DFT results

## ScIrPtIn [I-4m2]
r2SCAN meta-GGA results
reflectivity at 450 nm: 49 %
reflectivity at 550 nm: 53 %
reflectivity at 633 nm: 57 %
reflectivity at 650 nm: 59 %

## SrAg$_{11}$Zn [C2/m]
r2SCAN meta-GGA results
reflectivity at 450 nm: 79 %
reflectivity at 550 nm: 84 %
reflectivity at 633 nm: 85 %
reflectivity at 650 nm: 86 %

## Y$_{2}$MnIr$_{3}$ [R-3m]
r2SCAN meta-GGA results
reflectivity at 450 nm: 55 %
reflectivity at 550 nm: 55 %
reflectivity at 633 nm: 56 %
reflectivity at 650 nm: 57 %

## Pd$_{4}$Pt [I4/m]
r2SCAN meta-GGA results
reflectivity at 450 nm: 69 %
reflectivity at 550 nm: 72 %
reflectivity at 633 nm: 75 %
reflectivity at 650 nm: 76 %

## Ca$_{3}$Zn$_{3}$Ga$_{8}$ [Immm]
r2SCAN meta-GGA results
reflectivity at 450 nm: 65 %
reflectivity at 550 nm: 64 %
reflectivity at 633 nm: 62 %
reflectivity at 650 nm: 61 %

## CaPd$_{5}$Si$_{2}$ [Immm]
r2SCAN meta-GGA results
reflectivity at 450 nm: 54 %
reflectivity at 550 nm: 57 %
reflectivity at 633 nm: 59 %
reflectivity at 650 nm: 60 %

## GaZrSe [I4/mmm]
r2SCAN meta-GGA results
reflectivity at 450 nm: 41 %
reflectivity at 550 nm: 42 %
reflectivity at 633 nm: 46 %
reflectivity at 650 nm: 47 %

## beta-tungsten monoboride
r2SCAN meta-GGA results
reflectivity at 450 nm: 60 %
reflectivity at 550 nm: 60 %
reflectivity at 633 nm: 65 %
reflectivity at 650 nm: 66 %

## Au6SnBi [Pmm2]
r2SCAN meta-GGA results
reflectivity at 450 nm: 66 %
reflectivity at 550 nm: 67 %
reflectivity at 633 nm: 68 %
reflectivity at 650 nm: 69 %

## Fe$_{2}$NiCu [P4mm]
r2SCAN meta-GGA results
reflectivity at 450 nm: 54 %
reflectivity at 550 nm: 61 %
reflectivity at 633 nm: 65 %
reflectivity at 650 nm: 66 %

## DyOsB4 [Pbam]
r2SCAN meta-GGA results
reflectivity at 450 nm: 42 %
reflectivity at 550 nm: 39 %
reflectivity at 633 nm: 39 %
reflectivity at 650 nm: 38 %

## ZrPd$_{5}$As [P4/mmm]
r2SCAN meta-GGA results
reflectivity at 450 nm: 54 %
reflectivity at 550 nm: 60 %
reflectivity at 633 nm: 60 %
reflectivity at 650 nm: 59 %